manganese cobalt germanide (MnCoGe) (space group P6_3/mmc) was studied in DFT-PBEsol, where its magnetic moment equals 2.86 μB/formula unit.
Within DFT-r2SCAN, Ca4V3RuO12 (space group I4/mmm) is found to have a magnetic moment per formula unit of 0.42 μB.
iron silicide (Fe3Si) (space group Pm-3m) was studied in DFT (LDA), where its magnetic moment equals 4.60 μB/formula unit.
Within r2SCAN+rVV10, Cs3Zr2I9 (space group P63/mmc) is found to have a total spin moment per formula unit of 0.00 μB.
Within DFT-r2SCAN, Zn2PN3 (space group Cmc21) is found to have a magnetic moment of 0.00 μB per formula unit.
AgSrScTe3 (space group Cmcm) was studied in r2SCAN+rVV10, where its total spin moment equals 0.00 μB per formula unit.
glaserite-type Cs3NaMo2O8 was studied in DFT-r2SCAN, where its net moment per formula unit equals 0.00 μB.
Within r2SCAN+U, manganese rhenium fluoride (MnReF6) (space group R-3) is found to have a magnetic moment of 2.0 μB per formula unit.